* PbIrNb (F-43m): optB88-vdW min. optical phonon freq. at Γ (imag. as negative) 152.3 cm-1